DFT results

r²SCAN+rVV10 predicts that Cs2Li5Sb2 (space group P-3m1) has a magnetic moment per formula unit of 0.00 μB.
r2SCAN gives KBaIr2Ge6 (space group #99) a magnetic moment per formula unit of 0.00 μB.
HSE06+D3 gives CuBTe2 (space group Pna21) a magnetic moment per formula unit of 0.00 μB.
PBEsol predicts that Fe2Pt3Ni3 (space group #99) (remark: another spin order may be lower) has a magnetic moment per formula unit of 9.09 μB.
r2SCAN gives Na3Mn2P3 (space group #74) a magnetic moment per formula unit of 0.00 μB.
optPBE-vdW gives Ta3Co2Mo4 (space group #164) (remark: another spin order may be lower) a magnetic moment per formula unit of 3.25 μB.
r²SCAN+U predicts that Ba2LaCu2NbO8 (space group #140) has a magnetic moment per formula unit of 0.00 μB.
r2SCAN gives AgBC4N4 (space group #215) a magnetic moment per formula unit of 0.00 μB.
r2SCAN gives CaZnIrO5 (space group #15) a magnetic moment per formula unit of 0.00 μB.
r2SCAN predicts that Ba2FeTaO6 (space group #225) has a magnetic moment per formula unit of 0.00 μB.
r2SCAN predicts that NaAsTe2 (space group #166) has a magnetic moment per formula unit of 0.00 μB.
r2SCAN predicts that La3BSb (space group Pm-3m) has a magnetic moment per formula unit of 0.00 μB.